Calculated properties

| compound | space group | method | result |
|---|---|---|---|
| Ti2TaMo3 | Cmmm | DFT-r2SCAN | cell volume (12 atoms) 192.6 Å³ |
| α-KO8W2Yb | - | vdW-DF-cx | cell volume (48 atoms) 619.7 Å³ |
| triclinic Co3FeK4O8 | #1 | r2SCAN+U | cell volume 246.2 Å³; number of atoms in the cell 16 |
| breithauptite (NiSb) | P63/mmc | DFT-PBEsol | cell volume (Z = 2) 67.34 Å³ |